Computed values

Task: estimate the r2SCAN result for Mg2TiTa2N6 (space group C2/m).
Answer: SOC-corrected cohesive energy 6.02 eV/atom

Q: What does r2SCAN give for Hf2 La2 O5 S2 (space group I4/mmm, tetragonal)?
A: The SOC-corrected cohesive energy is 7.06 eV/atom.

Task: estimate the r2SCAN result for K2NaIrO6 (space group Fm-3m).
Answer: SOC-corrected cohesive energy 3.75 eV/atom

Task: estimate the r2SCAN result for Cr1 La1 O6 Pt1 (space group P-31c, trigonal).
Answer: SOC-corrected cohesive energy 5.29 eV/atom